First-principles data

Compound	Space group	Functional	Remark	Result
BiB2O3F3	P1	HSE06	-	cell volume V 105.1 Å³; number of formula units Z 1
Ag2HgSiTe2Se2	No. 7	LDA	-	unit cell volume 432.4 Å³; number of atoms in the cell 16; volume per atom 27.02 Å³
KHf2(AsO4)3	R-3c	r2SCAN	-	cell volume V (hexagonal axes) 1742 Å³; number of formula units Z 6; volume per atom 16.13 Å³
Sn4SSe2Te	P4/mmm	MACE-MPA-0 (machine-learned potential)	-	volume of the conventional unit cell (8 atoms) 227.1 Å³; volume per atom 28.39 Å³
HfPd6In	No. 123	LDA	-	cell volume V (Z = 1) 121.1 Å³; volume per atom 15.13 Å³
NaCl-type cerium(III) nitride	-	SevenNet-l3i5 (machine-learned potential)	-	unit cell volume 128.6 Å³; number of formula units Z 4; volume per atom 16.07 Å³
LaAuPd2	No. 160	SevenNet-0 (machine-learned potential)	-	volume of the conventional unit cell (hexagonal axes) 261.1 Å³; number of atoms in the cell 12
tin niobate (SnNb2O6)	No. 15	LDA	-	unit cell volume 450.0 Å³; number of formula units Z 4
Sr2Ag5Cd5	Pmmm	r2SCAN	-	cell volume (Z = 1) 278.5 Å³
Pd5Cd	P2/m	PBEsol	doubtful: it relaxed to a cell whose proportions differ from the given one's by over 8%	unit-cell volume (Z = 1) 90.76 Å³; volume per atom 15.13 Å³
In3Al2As5	No. 160	PBE	-	unit cell volume (hexagonal axes) 810.3 Å³; number of formula units Z 3
Al3As2Sb	P3m1	r2SCAN	-	conventional cell volume (6 atoms) 150.0 Å³
Ge13C3	No. 160	PET-MAD-S 1.6 (machine-learned potential)	-	unit-cell volume (hexagonal axes, 48 atoms) 887.3 Å³; volume per atom 18.49 Å³
W3Co20B6	No. 225	r2SCAN	-	unit cell volume (Z = 4) 1137 Å³
MnFeCo6Ga4	No. 139	PBEsol	-	cell volume (Z = 2) 272.5 Å³
In2ZrC	No. 194	r²SCAN+SOC	-	unit cell volume (Z = 2) 150.5 Å³
TiSi5C6	P3m1	r²SCAN+SOC	-	unit cell volume 129.3 Å³; number of formula units Z 1; volume per atom 10.78 Å³
Zr6CuAuAl4	No. 139	PBEsol	-	unit cell volume 441.4 Å³; number of atoms in the cell 24
CdAsP	No. 24	r2SCAN	-	conventional cell volume (Z = 4) 286.4 Å³; volume per atom 23.87 Å³
K5AuI4	I4/mmm	PET-MAD-S 1.6+D3(BJ) (machine-learned potential)	-	cell volume (Z = 2) 829.5 Å³
MgIn2Ga4	No. 65	r2SCAN	-	conventional cell volume (14 atoms) 287.0 Å³; volume per atom 20.50 Å³
Sr2RuGa	No. 160	SevenNet-l3i5 (machine-learned potential)	-	unit cell volume (hexagonal axes) 408.6 Å³; number of formula units Z 3
Cd2SSe	Cm	LDA	-	unit cell volume (8 atoms) 207.5 Å³
TaNbSi2	P-6m2	r2SCAN	-	cell volume 82.96 Å³; number of atoms in the cell 4; volume per atom 20.74 Å³
LiSr2BiO	No. 123	SCAN	-	unit cell volume (Z = 1) 119.7 Å³
strontium calcium orthosilicate (SrCaSiO4)	No. 14	r2SCAN	-	unit cell volume (Z = 4) 363.2 Å³
Ta3ZrC4	Cmmm	r2SCAN	-	unit cell volume (16 atoms) 184.9 Å³
MoCo3	No. 59	PBEsol	-	cell volume 89.18 Å³; number of formula units Z 2
LuRuZn4	No. 216	PET-OMat-S (machine-learned potential)	-	unit cell volume 369.8 Å³; number of formula units Z 4
antimony mononitride (SbN)	No. 36	r²SCAN+rVV10	-	conventional cell volume 147.5 Å³; number of atoms in the cell 8; volume per atom 18.44 Å³
GaAl2PBi2	No. 156	PET-OMAD-S (machine-learned potential)	-	unit-cell volume (Z = 1) 166.4 Å³
half-Heusler YNiSb	-	PET-OMat-S (machine-learned potential)	-	unit cell volume 256.6 Å³; number of atoms in the cell 12